DFT results

[r2SCAN+rVV10] monoclinic Y2SiO5(10-1)/trigonal Te(10-10) junction: work per unit area to separate the interface into two free surfaces = 0.279 J/m², shortest nearest-neighbor distance across the interface = 2.71 angstrom, interface dipole = 0.663 eV
[DFT (r2SCAN)] BaCu4O4 in P4/nbm: magnetic moment on the oxygen atom = 0.14 Bohr magnetons
[hybrid DFT (HSE06)] Cs2Bi2PaTe6 in C2/m: calculated VBM–CBM gap = 2.31 eV
[r2SCAN+D3(BJ)] Sc4O4I3Br in Cm: calculated minimum direct band gap = 2.437 eV
[DFT (r2SCAN)] RbBa2OsO5 in Immm: m*_DOS (electrons) = 9.8 mₑ, conduction band effective density of states N_c at 300 K = 7.6e+20 per cm³, energy difference from the first conduction band to the next with the same spin = 0.07 eV, hole effective mass m_p* = 11 mₑ, m_h* (DOS) = 15 mₑ, N_V (300 K) = 1.4e+21 per cm³
[r2SCAN shifted to the HSE06 gap] K2AgMgF6 in P4/mmm: n_⊥c (λ = 589 nm) = 4.53, refractive index for 589 nm light polarised parallel to the c-axis = 1.47
[DFT (r2SCAN)] La2Zn4In3Ga in P-4m2: Bader volume averaged over La sites = 24.5 Å3, Bader volume averaged over Zn sites = 18.9 Å3, Bader volume averaged over In sites = 24.9 Å3, Bader volume averaged over Ga sites = 21.6 Å3
[DFT (r2SCAN)] Co4Pd3 in I4/mmm: ΔE_f = 0.03 eV/atom
[DFT (r2SCAN)] Hf2O(PO4)2 in Cmce, neutral Hf vacancy, Hf-rich: defect formation enthalpy ΔH_f = 16.39 eV
[DFT (r2SCAN)] LaPt2Al4Si in P4/nmm: calculated band gap with SOC = 0.00 eV
[DFT (r2SCAN)] MnCoGe in Ima2 (remark: metallic, and in good metals electrons carry most of the heat): ratio of bulk to shear moduli (K/G) = 2.15, P-wave velocity V_P = 5.48 km s⁻¹, shear wave velocity = 2.94 km s⁻¹, mean sound velocity v_m = 3.28 km s⁻¹, Debye temperature = 416 K, glass limit of κ_lat = 1.1 W/m·K
[r2SCAN+rVV10] La2MgAs2 in P4/mbm: La 5d orbital occupancy per atom = 2.2, La 4f orbital occupancy per atom = 0.2, occupied La 4f band center relative to the Fermi level = -1.92 eV, As 4s orbital occupancy per atom = 1.5, occupied As 4s band center relative to the Fermi level = -10.58 eV, As 4p orbital occupancy per atom = 3.9
[r2SCAN+rVV10] cubic HfN(100)/cubic Nb3Ge(100) junction: work per unit area to separate the interface into two free surfaces = 2.74 J/m², shortest nearest-neighbor distance across the interface = 2.13 angstrom, work function of the film minus that of the substrate = -1.47 eV
[DFT (r2SCAN)] fluorite-type TiH2: volume-specific absorption cross-section σ_abs/V of a small sphere in H₂O (400–700 nm) = 19 μm²/μm³, volume-specific absorption cross-section σ_abs/V of a small sphere in H₂O (700–1350 nm) = 5.2 μm²/μm³
[HSE06 + spin-orbit coupling] BaV2O6 in C2/m, electron carriers (remark: The electrons are so heavy that they may hop rather than move in bands, which the calculation assumes): maximum power factor per unit relaxation time (PF/τ) at 300 K = 18 ×10¹⁰ W/(m K² s), maximum power factor per unit relaxation time (PF/τ) at 600 K = 22 ×10¹⁰ W/(m K² s), maximum power factor per unit relaxation time (PF/τ) at 900 K = 21 ×10¹⁰ W/(m K² s)
[r2SCAN with HSE06 band edges] La3AgSiS7 in P63, Ce_La: free-to-bound emission linewidth at 300 K (electron capture in charge state +1) = 0.33 eV
[DFT (r2SCAN)] InMoN2 in P-3m1: ΔE_f = -0.31 eV/atom
[r2SCAN+rVV10 with HSE06 band edges] InGeTe3 in R-3, F on Te's site, in the growth that favours it most: defect formation energy at mid-gap = 0.95 eV
[DFT (r2SCAN)] AgMnS2 in Cm: V/N = 18.7 A^3/atom
[DFT (r2SCAN)] SmNiSb2 in P4/nmm: principal EFG component V_zz at the Ni site = 0.87 ×10²¹ V/m², electric field gradient asymmetry η at the nickel nucleus = 0.00, magnitude of the Ni quadrupole coupling constant = 3.40 MHz, highest Ni NQR frequency = 1.70 MHz
[DFT (r2SCAN)] AgInNpS4 in Imma: hole effective mass along b = 0.67 mₑ, c-axis hole mass m_h,c = 3.1 mₑ, effective mass of holes in the a direction = 5.3 mₑ
[r2SCAN+rVV10] Dy2Se2S in Immm (remark: 4f moments left out): net spin moment = 0.00 μB per atom
[HISS] BaBiS2F in P4/nmm, (100) facet, film thickness 10.3 Å: CBM depth below vacuum = 4.58 eV
[DFT (r2SCAN)] BaCu2Sb2 in P4/nmm: shear elastic modulus = 31 GPa, tensile modulus = 79 GPa
[DFT (r2SCAN)] Nb2B3 in Cmcm: ω_p (E ∥ a) = 5.7 eV, b-axis plasma energy = 4.8 eV, ω_p (E ∥ c) = 6.4 eV
[r2SCAN+U] Fe2GeO4 in I41/a, T = 600 K: phonon thermal conductivity (κ_ph) = 6.6 W/m·K, isotope-pure lattice thermal conductivity (LTC) = 6.6 W/m·K, lattice thermal conductivity at a grain size of 100 nm = 5.1 W/m·K, phonon thermal diffusivity = 1.8 mm²/s, C_V = 3.59 MJ/(m³ K), heat-capacity-weighted mean anharmonic linewidth relative to frequency (%) = 3.9
[DFT (r2SCAN)] In2Ga4PSb5 in P3m1: ΔE_f = -0.23 eV/atom
[DFT (r2SCAN)] BaCaSn3 in Cmcm: Ba 5d partial density of states at the Fermi level per eV per Ba atom = 0.28, Ca 3d partial density of states at the Fermi level per eV per Ca atom = 0.23, Sn 5s partial density of states at the Fermi level per eV per Sn atom = 0.043, Sn 5p partial density of states at the Fermi level per eV per Sn atom = 0.29
[DFT (r2SCAN)] NiC2N4H2 in Pnnm (remark: without LO-TO splitting): highest-frequency Γ mode without LO–TO splitting = 3466 cm-1
[DFT (r2SCAN)] PtAu14In in Amm2: In 5p orbital occupancy per atom = 2.4, occupied In 5p band center relative to the Fermi level = -4.63 eV
[DFT (r2SCAN)] Ag3F4 in P63/m: ΔE_f = -1.21 eV/atom
[DFT (r2SCAN)] BiInSbO6 in P42nm: ρλ figure of merit along the worst transport axis = 137 ×10⁻¹⁶ Ω m²